First-principles data

CsCuO in Cmcm, No. 63, temperature: 300 / Boltzmann equation in r2SCAN+U / directionally averaged κL at 300 K (BTE, r2SCAN+U): 1.38 W/(m K) / lowest directional κL at 300 K (r2SCAN+U, phonon BTE): 0.79 W/(m K) / lattice thermal conductivity anisotropy κ_max/κ_min at 300 K (r2SCAN+U, BTE): 2.80 / r2SCAN+U BTE mode-averaged phonon linewidth normalized by frequency at 300 K: 5.65 % / κC/(κP + κC) at T = 300 K (r2SCAN+U phonon BTE): 8.06 %
yttrium sesquiselenide in Fddd, No. 70, Mg_Y, 16g (0.12, 0.12, 0.04) / r2SCAN+rVV10 with HSE06 band edges (remark: further charges may be stable) / no-phonon line energy for electron trapping by the defect in charge state 0: 1.69 eV / reorganization energy for electron capture by the q = 0 defect: 0.73 eV / mean phonon energy ħω for electron capture at q = 0: 20 meV / lower bound on the Huang–Rhys factor S for electron capture in charge state 0: 37.3 / classical CC-diagram barrier to nonradiative electron trapping by a defect of charge 0: 0.32 eV / PL band maximum ħω_max for radiative capture of a CBM electron in charge state 0: 0.96 eV
Ca6FIn2N in Fm-3m, No. 225 / r²SCAN / enthalpy of formation: -1.2 eV atom⁻¹
B2BaIr2 in I4/mmm, No. 139 / HSE06 + spin-orbit coupling / ratio of a-axis electrical conductivity to relaxation time at 300 K without doping: 250 ×10¹⁸ per Ω m s / ratio of a-axis electrical conductivity to relaxation time at 600 K without doping: 250 ×10¹⁸ per Ω m s / ratio of a-axis electrical conductivity to relaxation time at 900 K without doping: 250 ×10¹⁸ per Ω m s / intrinsic σ/τ along c at 300 K: 130 ×10¹⁸ per Ω m s / intrinsic σ/τ along c at 600 K: 130 ×10¹⁸ per Ω m s / intrinsic σ/τ along c at 900 K: 130 ×10¹⁸ per Ω m s
GaInS3 in Cmc2_1, No. 36 / rev-vdW-DF2 / calculated density: 4.13 g/cm³ / ΔE vs. competing phases: -7 meV per atom
CuInPPd4 in P4/mmm, No. 123 / r²SCAN / reflectivity at 450 nm: 54 % / reflectivity at 550 nm: 59 % / reflectivity at 633 nm: 55 % / reflectivity at 650 nm: 55 %
Se4TeZn5 in I-4, No. 82 / r2SCAN+rVV10 / enthalpy of formation: -0.8 eV atom⁻¹
Ge5Te6 in R-3m, No. 166 / rev-vdW-DF2 / enthalpy of formation: -0.1 eV atom⁻¹